First-principles data

crystal, space group, functional, entropy of lattice vibrations at 50 K [J/(mol K)], entropy of lattice vibrations at 100 K [J/(mol K)], entropy of lattice vibrations at 200 K [J/(mol K)], entropy of lattice vibrations at 298 K [J/(mol K)], entropy of lattice vibrations at 600 K [J/(mol K)], entropy of lattice vibrations at 1000 K [J/(mol K)]
Pd7Se2, P21/c, r²SCAN, 55.8, 150.3, 283.5, 369.0, 522.9, 637.2